formula; symmetry; method; remark; result
MgHg2Zn3Te6; P3m1; DFT (PBEsol); -; "cell volume 371.5 Å³; number of formula units Z 1"
TaRuCo; P63/mmc; DFT (PBEsol); -; "cell volume 80.65 Å³; number of formula units Z 2"
AsBiGa2O8; Cmmm, No. 65; DFT (PBEsol); -; cell volume (Z = 2) 256.4 Å³
H4La2Se; R-3m, No. 166; DFT (r2SCAN); -; cell volume (hexagonal axes, 21 atoms) 323.8 Å³
Cu3Ag3In2; R-3m; DFT (PBEsol); -; "cell volume (hexagonal axes) 379.9 Å³; number of atoms in the cell 24"
LaN2OTa; P3221, No. 154; DFT (PBEsol); -; cell volume (Z = 3) 196.4 Å³
AsKMg; P63mc, No. 186; AM05; -; cell volume (6 atoms) 198.7 Å³
ordered Ba0.5Ca0.5O; P63/mmc, No. 194; DFT (PBE); -; "cell volume 138.2 Å³; number of atoms in the cell 8; volume per atom 17.27 Å³"
Cu3S8Sb4; Pm, No. 6; DFT (PBE); -; cell volume (Z = 1) 353.1 Å³
Co6CuGaNi8; I4/mmm, No. 139; DFT (r2SCAN); -; "cell volume 348.8 Å³; number of formula units Z 2"
AsBiTe3; Cm, No. 8; DFT-LDA; -; "cell volume 618.0 Å³; number of atoms in the cell 20"
TiRuO3; R3c; SevenNet-l3i5 (machine-learned potential); -; "cell volume (hexagonal axes) 313.0 Å³; number of atoms in the cell 30"
Cd2ZnSeSTe; Cm; Stillinger-Weber (force field); -; cell volume (Z = 4) 641.3 Å³
N4Ti3V; Pm-3m, No. 221; DFT (r2SCAN); -; "cell volume 75.12 Å³; number of atoms in the cell 8; volume per atom 9.390 Å³"
CdCo3O4; P-4m2, No. 115; PET-OMat-S (machine-learned potential); not the ground state; "cell volume 106.6 Å³; number of formula units Z 1"
Hf4N4NbTa3; I4mm, No. 107; MACE-MPA-0 (machine-learned potential); -; "cell volume (24 atoms) 333.7 Å³; volume per atom 13.90 Å³"
Pt2Te3; R-3c, No. 167; optB86b-vdW; -; "cell volume (hexagonal axes) 751.8 Å³; number of atoms in the cell 30"
double perovskite AlH6K2Na; -; DFT (PBE); -; "cell volume 536.8 Å³; number of formula units Z 4"
CuMnO2; C2/m; DFT (PBEsol); -; "cell volume 90.25 Å³; number of atoms in the cell 8"
ZrCuGa; Pnma; DFT (r2SCAN); -; cell volume (Z = 4) 196.2 Å³
Ga4Ni; Im-3m, No. 229; DFT (r2SCAN); -; "cell volume 168.8 Å³; number of atoms in the cell 10; volume per atom 16.88 Å³"
Na2Tl; Immm, No. 71; DFT (r2SCAN); -; "cell volume 170.9 Å³; number of atoms in the cell 6; volume per atom 28.48 Å³"
MoFe2Al; Fm-3m; EAM (force field); not the ground state; "cell volume 218.6 Å³; number of atoms in the cell 16; volume per atom 13.66 Å³"
AuCu2Hg; I-4m2, No. 119; PET-MAD-S 1.6 (machine-learned potential); -; "cell volume 123.4 Å³; number of atoms in the cell 8"